Computed values

compound & symmetry & method & calculated minimum vertical gap between the valence and conduction bands [eV] \\
\hline
Rb$_3$MgNp$_3$S$_8$ & C2/m, No. 12 & DFT-HSE06 & 0.96 \\